Computed values

Within r²SCAN, TiMoGaC [P-6m2, hexagonal] is found to have a volume of the unit cell (8 atoms) of 106.1 Å³.